DFT results

- strontium yttrium platinum oxide (Sr$_2$YPtO$_6$) (Fm$\bar{3}$m, cubic): r2SCAN meta-GGA formation energy -2.45 eV/atom
- Zr-Ag-Zn compound Zr$_2$AgZn (Pmm2, orthorhombic): DFT (PBEsol) formation energy -0.15 eV/atom
- lanthanum cobalt sulfide (La$_2$Co$_2$S$_5$) (Pbam, orthorhombic): r2SCAN+rVV10 formation energy -1.55 eV/atom
- Mg-In-Sn compound Mg$_3$In$_3$Sn$_2$ (Pmmm, orthorhombic): r2SCAN meta-GGA formation energy -0.06 eV/atom
- niobium germanide (NbGe) (Pnma, orthorhombic): r2SCAN meta-GGA formation energy -0.27 eV/atom
- B1 C4 Li1 N4 (P$\bar{4}$3m, cubic): r2SCAN meta-GGA formation energy -0.03 eV/atom
- lanthanum bismuth oxide (La$_4$Bi$_2$O$_9$) (P1, triclinic): HSE06 hybrid DFT formation energy -2.68 eV/atom
- Cd1 Cu6 Fe2 S12 Sn3 (I$\bar{4}$, tetragonal): r2SCAN meta-GGA formation energy -0.49 eV/atom
- C1 Hf3 N1 Zr3 (P3, trigonal), 1:1 superlattice: HSE06 hybrid DFT (remark: doubtful: it includes the strain energy of another functional's geometry) formation energy -0.77 eV/atom
- As1 Br1 Li6 O5 (F$\bar{4}$3m, cubic): r2SCAN meta-GGA formation energy -2.00 eV/atom
- (C$_2$H$_6$OS)(CHBr$_3$) (Cc, monoclinic): r2SCAN+rVV10 formation energy -0.19 eV/atom
- zirconium vanadium niobium antimonide (ZrVNbSb) (I4/mmm, tetragonal): r2SCAN+D3(BJ)-ATM formation energy -0.20 eV/atom
- Zr-Ni-Cu-Al compound Zr$_2$Ni$_3$CuAl$_2$ (P3m1, trigonal): r2SCAN meta-GGA formation energy -0.58 eV/atom
- C2SO4F4 (P21/c): r2SCAN+rVV10 formation energy -1.44 eV/atom
- bismuth manganese hafnium sulfide (Bi$_2$MnHfS$_6$) (C2/m, monoclinic): r2SCAN meta-GGA formation energy -0.95 eV/atom
- InP0.756As0.244 (F-43m), random alloy: r2SCAN+rVV10 formation energy -0.35 eV/atom
- BaTh(PO4)2 (C2): r2SCAN meta-GGA formation energy -3.20 eV/atom
- Co1 Ge1 O6 Rh2 (R3, rhombohedral): r2SCAN+U formation energy -1.32 eV/atom
- Mg-Ga-Sn compound Mg$_2$GaSn$_2$ (Cmc2$_1$, orthorhombic): r2SCAN meta-GGA formation energy 0.00 eV/atom
- gold gallium germanide (Au$_{14}$GaGe) (Amm2, orthorhombic): r2SCAN meta-GGA formation energy 0.03 eV/atom
- Nd-Al-Bi compound NdAlBi$_2$ (P$\bar{1}$, triclinic): r2SCAN+rVV10 formation energy -0.55 eV/atom
- orthorhombic BaI$_2$ (Pnma, orthorhombic): r2SCAN meta-GGA formation energy -2.09 eV/atom; vs observed: formation enthalpy = -602 kJ/mol (298 K)
- scandium gold zinc silicide (Sc$_2$AuZnSi$_2$) (P$\bar{6}$m2, hexagonal): DFT (PBEsol) formation energy -0.66 eV/atom
- MgCo4B4 (Cmme): r2SCAN meta-GGA formation energy -0.26 eV/atom
- V-Ru-Pt compound V$_5$Ru$_2$Pt$_3$ (P2/m, monoclinic): r2SCAN meta-GGA formation energy -0.50 eV/atom
- Ta3O2 (P4/mmm): r2SCAN meta-GGA formation energy -1.48 eV/atom
- Ca2FeMoO6 (Fm-3m, cubic): DFT (PBEsol) formation energy -2.27 eV/atom
- titanium manganese gallium carbide (TiMnGaC) (P$\bar{6}$m2, hexagonal): WC (remark: doubtful: it includes the strain energy of another functional's geometry) formation energy -0.50 eV/atom
- La2Pd4AgSn3 (P-4m2): r2SCAN meta-GGA formation energy -0.77 eV/atom
- Ge1 Nd4 Te3 (I4/mmm, tetragonal): r2SCAN meta-GGA formation energy -1.58 eV/atom
- manganese cobalt silicide (Mn$_2$Co$_3$Si) (Cmmm, orthorhombic): DFT (PBEsol) formation energy -0.26 eV/atom
- Bi1 Cs2 K2 P1 Zn1 (R3m, rhombohedral): HSE06 hybrid DFT formation energy -0.40 eV/atom